Computed values

PBE run on orthorhombic YF3 (Pnma) finished: unit-cell volume = 207.0 Å³, number of atoms in the cell = 16, volume per atom = 12.94 Å³
PBEsol run on CoRhAl5 (R3m) finished: unit-cell volume (hexagonal axes, 21 atoms) = 301.1 Å³